DFT results

GGA-PBE predicts that Cu₃Ga [P6₃/mmc] has a unit-cell volume (Z = 2) of 100.6 Å³ and a volume per atom of 12.58 Å³.